Computed values

## CaBaGe (Pnma)
PET-MAD-S 1.6 (machine-learned potential) results
volume of the conventional unit cell (12 atoms): 398.8 Å³

## Ga2Sr3S6 (I4/mmm)
DFT (LDA) results
volume of the conventional unit cell (Z = 2): 497.3 Å³

## CaRuZn (Imma)
DFT-PBEsol results
volume of the conventional unit cell: 210.6 Å³
number of formula units Z: 4

## ReTe2 (P-1)
vdW-DF-cx results
volume of the conventional unit cell (12 atoms): 302.9 Å³

## SnSi7C8 (P3m1)
PET-OMat-S (machine-learned potential) results
volume of the conventional unit cell: 178.8 Å³
number of atoms in the cell: 16

## SnGe2Te3 (Cm)
PET-OMAD-S (machine-learned potential) results
volume of the conventional unit cell: 333.6 Å³
number of atoms in the cell: 12

## SnNa2GeCl6 (R3)
DFT-PBEsol results
volume of the conventional unit cell (hexagonal axes): 829.2 Å³
number of atoms in the cell: 30

## Fe2NbMn3 (P4/mmm)
DFT-r2SCAN results
volume of the conventional unit cell: 83.38 Å³
number of formula units Z: 1

## Hf2PNS (R-3m)
r2SCAN+rVV10 results
volume of the conventional unit cell (hexagonal axes): 520.5 Å³
number of formula units Z: 6

## CsCl-type thallium(I) iodide
DFT (LDA) results
volume of the conventional unit cell (Z = 1): 68.72 Å³

## Al3CuNi (P3m1)
PET-OMAD-S (machine-learned potential) results
volume of the conventional unit cell (5 atoms): 69.70 Å³
volume per atom: 13.94 Å³

## Cs3FrI4 (Cmmm)
HSEsol results
volume of the conventional unit cell: 910.8 Å³
number of formula units Z: 2

## PbCr3Sn4O12 (Im-3)
PBE+U results
volume of the conventional unit cell (40 atoms): 494.4 Å³

## CaRhGeSi2 (I4mm)
PET-OMat-S (machine-learned potential) results
volume of the conventional unit cell: 181.2 Å³
number of formula units Z: 2

## Al3Co2Ti (P-3m1)
MACE-MPA-0 (machine-learned potential) results
volume of the conventional unit cell: 82.08 Å³
number of atoms in the cell: 6

## Ti2PBi (P6_3/mmc)
DFT (LDA) results
volume of the conventional unit cell (8 atoms): 142.3 Å³
volume per atom: 17.78 Å³

## hexagonal C40 titanium disilicide
WC results
volume of the conventional unit cell (Z = 3): 125.7 Å³
volume per atom: 13.96 Å³

## δ-molybdenum mononitride (P6_3mc)
r2SCAN+D3(BJ)-ATM results
volume of the conventional unit cell: 159.7 Å³
number of atoms in the cell: 16

## LaSbS3 (P2_12_12_1)
DFT-r2SCAN results
volume of the conventional unit cell (20 atoms): 491.4 Å³

## B20 manganese monosilicide
DFT-PBEsol results
volume of the conventional unit cell (Z = 4): 90.16 Å³
volume per atom: 11.27 Å³

## lead uranate (PbUO4) (R-3m)
DFT-r2SCAN results
volume of the conventional unit cell (hexagonal axes): 253.3 Å³
number of formula units Z: 3

## FeNi2Hg3 (Fd-3m)
DFT-PBE results
volume of the conventional unit cell: 1586 Å³
number of formula units Z: 16

## Mn2CaO4 (Fddd)
r2SCAN+U results
volume of the conventional unit cell: 661.4 Å³
number of formula units Z: 8

## In3Al2As5 (I-4m2)
r2SCAN+D4 results
volume of the conventional unit cell: 516.8 Å³
number of atoms in the cell: 20
volume per atom: 25.84 Å³

## W2S3Se (P3m1)
PET-OMat-S+D3(BJ) (machine-learned potential) results
volume of the conventional unit cell: 218.1 Å³
number of atoms in the cell: 12
volume per atom: 18.18 Å³

## Sn2Pb3SSe4 (R3m)
MACE-MPA-0 (machine-learned potential) results
volume of the conventional unit cell (hexagonal axes): 858.7 Å³
number of atoms in the cell: 30

## InGaB2N4 (Amm2)
DFT-r2SCAN results
volume of the conventional unit cell: 148.3 Å³
number of atoms in the cell: 16
volume per atom: 9.268 Å³

## MoTi5N6 (P-3m1)
DFT-r2SCAN results
volume of the conventional unit cell (Z = 1): 114.8 Å³

## GeSi5N8 (Pm)
GFN1-xTB (tight binding) results
volume of the conventional unit cell: 161.9 Å³
number of formula units Z: 1

## Ga4In3Sb4As3 (R3m)
SG4 results
volume of the conventional unit cell (hexagonal axes): 1191 Å³
number of formula units Z: 3

## CuFe2O4 (R3m)
DFT-r2SCAN results
volume of the conventional unit cell (hexagonal axes, Z = 6): 438.9 Å³

## NbTa2Hf2C5 (R-3m)
DFT-PBEsol results
volume of the conventional unit cell (hexagonal axes, Z = 3): 343.1 Å³